[r2SCAN meta-GGA] tetragonal Ag₂Pd₄Sr (I4/mmm): unit cell volume = 256.8 Å³, number of formula units Z = 2
[PET-MAD-S 1.6 (machine-learned potential)] chalcopyrite CdGeAs₂: unit cell volume (Z = 4) = 404.3 Å³
[HSE06+D3(BJ)] SnMoS4 (R3m): volume of the conventional unit cell (hexagonal axes) = 339.1 Å³, number of atoms in the cell = 18
[PET-OMat-S (machine-learned potential)] tetragonal Pb₃NiEu (I4mm): unit-cell volume (10 atoms) = 274.6 Å³
[SevenNet-l3i5 (machine-learned potential)] tetragonal Pt₅Ir₃ (P4/mmm): unit cell volume (Z = 1) = 122.2 Å³
[DFT (PBE)] Sc2AlN3 (P-3m1): cell volume V (6 atoms) = 62.79 Å³
[DFT (PBE)] rhombohedral SnAl₂BaO₆ (R32): unit-cell volume (hexagonal axes) = 344.6 Å³, number of atoms in the cell = 30, volume per atom = 11.49 Å³
[PET-OMat-S (machine-learned potential)] monoclinic ordered Ge₀.₇₅Si₀.₂₅ (C2/m): unit cell volume (16 atoms) = 366.0 Å³
[HSEsol+SOC] tetragonal Pt₂YBa (P4/mmm): cell volume = 94.47 Å³, number of formula units Z = 1, volume per atom = 23.62 Å³
[r2SCAN meta-GGA] orthorhombic TaTiO₄ (Cmmm): volume of the conventional unit cell (Z = 6) = 406.1 Å³
[DFT (PBE)] orthorhombic LiHS (Pcca): cell volume = 384.3 Å³, number of atoms in the cell = 24
[SevenNet-0 (machine-learned potential)] orthorhombic GaInZn₄La₂ (Pmm2): volume of the unit cell (8 atoms) = 172.7 Å³
[DFT (PBEsol)] trigonal Tc₅W₂Ge₂ (P3m1): volume of the unit cell = 128.6 Å³, number of atoms in the cell = 9, volume per atom = 14.29 Å³
[DFT (PBEsol)] tetragonal B₂NAs (P4̄m2): conventional cell volume (Z = 1) = 37.88 Å³
[r2SCAN+U] cubic SnMnBa₂O₆ (Fm3̄m): cell volume = 518.8 Å³, number of formula units Z = 4
[DFT (PBEsol)] cubic Al₄CuMgO₈ (F4̄3m): conventional cell volume (56 atoms) = 531.8 Å³